Compound  Symmetry  System  Theory  Remark  Result  experimental value
amorphous HfO2–SiO2–Al2O3 (52.5 mol% HfO2, 38.3 mol% SiO2, 9.3 mol% Al2O3)  -  -  r2SCAN+rVV10  a learned potential made the glass  clamped-ion relative permittivity 3.31; static relative permittivity 10.5  -
Cs2PbCdO4  I-4  -  r²SCAN  -  in-plane (ab) electron effective mass 0.44 m_0; electron mass parallel to the c-axis 0.42 m_0  -
Fe2S4V  P-1  -  r²SCAN  -  Bader partial charge averaged over Fe sites 1.20 e; Bader partial charge averaged over V sites 1.48 e; Bader partial charge averaged over S sites -0.97 e  -
Hf5Ru4Zn  P4/mmm  -  r²SCAN  -  free-carrier plasma energy without interband screening 2.60 eV; lowest principal unscreened plasma frequency 1.91 eV; lowest bulk plasmon energy 13.23 eV; total solar absorptance of an opaque surface 46 %; visible light transmittance of a 10 nm film 20 %; width of the photon-energy range with hyperbolic dispersion 0.00 eV  -
Ga2S3  Imm2  -  r²SCAN  -  highest phonon frequency ω_max 442 cm^-1; highest zone-center longitudinal optical phonon frequency 442 cm^-1; mean phonon frequency 230 cm^-1; θD (from mean phonon frequency) 441 K; largest phonon DOS gap 40 cm^-1; zero-point energy (ZPE) 42.7 meV/atom  Ga2S3 (γ, F-43m): zone-centre LO phonon = 10.8 THz (298 K, infrared reflectivity)
N4NpY2  Pbam  -  r²SCAN  -  Y-site Vzz -5.51 ×10²¹ V/m²; EFG asymmetry parameter η at the Y site 0.08  -
CaClCuO3Sm  P4/nmm  -  r²SCAN  -  elastic stiffness constant C11 222 GPa; elastic stiffness constant C12 112 GPa; elastic stiffness constant C13 37.9 GPa; elastic stiffness constant C33 73.2 GPa; elastic stiffness constant C44 33.3 GPa; elastic stiffness constant C66 98.4 GPa  -
cubic lithium selenide (111)/tetragonal palladium(II) selenide (110) interface  -  -  r2SCAN+rVV10  -  shortest film–substrate distance 2.62 angstrom  -
CaLaPt4  Immm  -  optB88-vdW  -  DOS within ~0.2 eV of EF 0.818 states/eV per atom  -
AlBa2O5Y  P21/c  -  r²SCAN  -  K/μ 1.65; vl 5.32 km/s; transverse sound velocity 3.08 km/s; average speed of sound 3.42 km/s; Debye temperature θD 403 K; lower limit of lattice thermal conductivity 1.0 W m-1 K-1  -
Li7UO6  R3  -  r2SCAN+U  -  vibrational free energy at 50 K 72 meV/atom; vibrational free energy at 100 K 71 meV/atom; vibrational free energy at 200 K 64 meV/atom; vibrational free energy at 298 K 51 meV/atom; vibrational free energy at 600 K -24 meV/atom; vibrational free energy at 1000 K -178 meV/atom  -
I4MnSn  C2/m  -  r2SCAN+U+rVV10  -  magnitude of the Mn spin magnetic moment with spin-orbit coupling 4.64 μB  -
Ni2TiGe  P63/mmc  -  r²SCAN  -  incompressibility 186 GPa  -
MoMn4Fe3  R-3m  -  r²SCAN  -  formation energy from the elements 0.18 eV per atom  -
Hf2PN  P63/mmc  -  r²SCAN  -  CIE L* 78; color coordinate a* 2; b* coordinate in CIELAB colour space 2; colour coordinate C* (CIELAB) 3  -
Ga2GeTa5  I4/mcm  -  r²SCAN  -  closest Ga–Ga contact distance 2.49 angstrom; dNN(Ta–Ga) 2.60 angstrom; dNN(Ta–Ge) 2.74 angstrom  -
rhenium(0001)/Mg-terminated potassium magnesium fluoride (001) interface  -  -  r2SCAN+rVV10  -  interface distance d_int 2.57 angstrom  -
AsKO6Ti2  Amm2  at 6 GPa  PET-OMAD-S (machine-learned potential)  -  cell volume per atom 11.5 Å³/atom  -
CoFe  Cmme  +1.12% shear strain between [010] and [100]  EAM (force field)  -  elastic strain energy 0.572 meV/atom; τ 1.440 GPa  -
C14 Laves phase NbFe2  P63/mmc  -  r²SCAN  -  d ln M/d ln V 1.29; bulk modulus −V(∂P/∂V) 172 GPa  -
Y4Pd3Ga  Pmm2  -  r²SCAN  -  occupation n_4p per Ga atom 2.5; normalized first moment of the occupied Ga 4p projected density of states about EF -1.89 eV  -
BiSb3  R-3m  -  r2SCAN+rVV10  -  Bi 6s PDOS at EF (states/eV/Bi atom) 0.012; Bi 6p PDOS at EF (states/eV/Bi atom) 0.090; Sb 5s PDOS at EF (states/eV/Sb atom) 0.012; Sb 5p PDOS at EF (states/eV/Sb atom) 0.051  -
Ta2MoSe4Te2  P3m1  -1.2% uniaxial strain along [11-20]  rVV10  -  unit cell dimension a 3.522 angstrom; c lattice constant 20.72 angstrom; D_calc 7.739 g/cm³; average nearest-neighbor distance 2.672 angstrom; smallest first-neighbour distance of tantalum 2.633 angstrom; longest center-to-vertex distance in the Ta coordination polyhedron 2.646 angstrom  -
Sr18Ni13O42  P1  -  r2SCAN+U  -  cell volume per atom 12.7 Å³/atom  -
AlCs3F6  I4/mmm  -  SevenNet-l3i5+D3(BJ) (machine-learned potential)  without LO-TO splitting  ω_max(Γ) 578 cm^-1  -
CuPtSe4  P2/m  -  r²SCAN  -  average imaginary part of the interband relative permittivity (800–2500 nm) 19  -
ilmenite-type O3TiZn  -  O-site N (N_O)  r2SCAN with HSE06 band edges  further charges may be stable  luminescence band width at 300 K for capture of an electron by the defect with charge 0 0.65 eV  -
Ca2Ge  Fm-3m  +0.75% biaxial strain in the (001) plane  MN15-L  -  calculated VBM–CBM gap 0.61 eV  -
CoNiP  P4/nmm  -  r²SCAN  -  free-carrier plasma energy without interband screening 2.83 eV; lowest principal unscreened plasma frequency 2.64 eV; lowest bulk plasmon energy 21.24 eV; total solar absorptance of an opaque surface 45 %; visible light transmittance of a 10 nm film 24 %; width of the photon-energy range with hyperbolic dispersion 0.00 eV  -
CuGe2InO6  R3  -  SevenNet-0 (machine-learned potential)  -  wavenumber of the lowest-lying optical phonon at the Brillouin zone centre (negative if imaginary) 76.59 cm^-1  -
Bi2CSc4  I4/mmm  -  r²SCAN  -  magnetic moment at the C site -0.06 μB  -
Al3CoLa  Pnma  -  r²SCAN  -  occupation n_5d per La atom 2.4; normalized first moment of the occupied La 5d projected density of states about EF -2.14 eV; occupation n_4f per La atom 0.2; normalized first moment of the occupied La 4f projected density of states about EF -1.34 eV; occupation n_3d per Co atom 8.0; normalized first moment of the occupied Co 3d projected density of states about EF -1.78 eV  -